- monoclinic C8H4N8Tl2 [C2/c]: r²SCAN+rVV10 shifted to the HSE06 gap refractive index n along [010] at λ = 589 nm 1.85, index of refraction at 589 nm along a principal axis tilted 27° from a 2.08, refractive index (589 nm, 54° from c) 2.40
- Ti4InAl [C2/m]: r2SCAN meta-GGA ΔEf -0.25 eV per atom
- cubic CaS8Y6 [Fm-3m]: r2SCAN meta-GGA G 53.0 GPa, elastic modulus (E) 131 GPa, negative ratio of transverse to axial strain 0.24, ρ 4.09 g/cm³, bulk modulus under hydrostatic loading 84.3 GPa, elastic anisotropy (universal index) 0.95
- cubic Co4SnZr [F-43m]: r2SCAN meta-GGA mean Bader charge on zirconium atoms 1.52 e, mean Bader charge on cobalt atoms -0.36 e, mean Bader charge on tin atoms -0.07 e
- clinopyroxene O3SiZn, O interstitial (O_i): HSE06 hybrid DFT (+/0) donor level above the valence band 1.17 eV, (+/0) donor level below the conduction band 4.38 eV, (0/2−) transition level above the valence band 2.78 eV, (0/2−) transition level below the conduction band 2.77 eV
- rhombohedral BiI6InNa2 [R3], (0001) plane strained biaxially by +0.5%: DFT (PBEsol) harmonic average of the effective mass of holes over crystal directions 0.375 m_0, E(ε) − E(0) 0.066 meV per atom, mean in-plane normal stress in the tension-positive convention 0.071 GPa
- monoclinic S3Ta2 [P2_1/m]: r2SCAN meta-GGA R at λ = 450 nm 36 %, R at λ = 550 nm 35 %, R at λ = 633 nm 34 %, R at λ = 650 nm 33 %
- tetragonal GaHf2Sb3 [P-4m2], (001)-oriented surface, Sb-terminated, with Hf beneath: r2SCAN meta-GGA perpendicular relaxation of the outermost antimony atoms away from the slab's central plane -0.12 Å
- monoclinic Ba2O8Pb3 [C2/m]: r2SCAN meta-GGA G 28 GPa, elastic modulus (E) 75 GPa
- 2H-S2Sn, shear strain of +1.5% between the [11-20] and [1-100] directions: HSE06+BSE binding energy of the lowest zero-momentum exciton 0.317 eV
- rhombohedral AcCsSe2 [R-3m]: r²SCAN+rVV10 Vzz at the Cs nucleus -9.20 ×10²¹ V/m², cesium electric field gradient (EFG) asymmetry parameter 0.00, unsigned quadrupole coupling constant (QCC) of Cs 0.763 MHz, highest zero-field quadrupole resonance frequency of the Cs nuclei 0.163 MHz, Vzz at the Ac nucleus 11.1 ×10²¹ V/m², actinium electric field gradient (EFG) asymmetry parameter 0.00
- BaLaGaS4 [P21/m]: r²SCAN+rVV10 shifted to the HSE06 gap refractive index extrapolated to infinite wavelength 2.33, ε∞ 5.45, n at 589 nm 2.44, birefringence Δn at long wavelengths 0.065, Δn at 589 nm 0.061, direct absorption onset at α = 1 μm⁻¹ 3.54 eV
- monoclinic S4TiV [C2/m]: r²SCAN+rVV10 absorptive part ε2 of the interband dielectric function averaged from 800 to 2500 nm 14
- triclinic C12H10Dy2O16 [P-1], S substituting for O (S_O), 2i, frac. coords. 0.19 0.44 0.43, atomic μ fixed by the host's decomposition phases: r²SCAN+rVV10 with HSE06 band edges E_form (EF at midgap) 1.20 eV
- hexagonal ILiO3: r2SCAN meta-GGA electron density-of-states effective mass 1.6 m_0, electron effective density of states (Nc) at 300 K 5.3e+19 cm^-3, energy offset of the second conduction band from the first 0.83 eV, hole effective mass 6.1 m_0, m*_DOS,h 16 m_0, NV (300 K) 1.6e+21 cm^-3
- orthorhombic PtRu5 [Amm2]: r2SCAN meta-GGA shortest Ru–Ru bond length 2.62 Å, shortest Ru–Pt distance 2.68 Å